First-principles data

B2 NiAl (space group Pm-3m) by AM05+SOC → volume of the conventional unit cell (2 atoms) 23.45 Å³
Ba6Pt2Zn (space group P-31m, trigonal) by DFT-r2SCAN → cell volume V (Z = 1) 421.9 Å³
β-LaSc3B4O12 by DFT-PBE → unit cell volume (hexagonal axes, 60 atoms) 681.9 Å³
ScAlF6 (space group P312, trigonal) by DFT-r2SCAN → unit cell volume (Z = 1) 92.00 Å³